First-principles data

PBE+D3(BJ) gives Se3S5 (Cm) a unit-cell volume of 343.8 Å³, a number of atoms in the cell of 16 and a volume per atom of 21.49 Å³.